Computed values

formula & symmetry & theory & r²SCAN bandgap including SOC [eV] & observed \\
\hline
monoclinic PaCa$_{2}$P$_{3}$ & No. 12 & r²SCAN + spin-orbit coupling & 1.18 & - \\
Lu(TeO3)F & P21/m & r²SCAN + spin-orbit coupling & 3.52 & - \\
rhombohedral PaIn$_{2}$LiS$_{6}$ & No. 146 & r²SCAN + spin-orbit coupling & 1.89 & - \\
monoclinic PaTlK$_{2}$Te$_{4}$ & No. 10 & r²SCAN + spin-orbit coupling & 0.30 & - \\
Mg2HgZnSe4 & I-42m & r²SCAN + spin-orbit coupling & 1.55 & - \\
Ca4SiBr4 & C2/m & r²SCAN + spin-orbit coupling & 0.62 & - \\
Cs2Rb2HgP2 & R-3m & r²SCAN + spin-orbit coupling & 1.17 & - \\
hexagonal BePo & No. 186 & r²SCAN + spin-orbit coupling & 1.29 & - \\
monoclinic BiLuSr$_{2}$O$_{6}$ & No. 14 & r²SCAN + spin-orbit coupling & 2.37 & - \\
AgInTe2 & Pna21 & r²SCAN + spin-orbit coupling & 0.48 & AgInTe2 (chalcopyrite, I-42d): band gap = 0.96 eV \\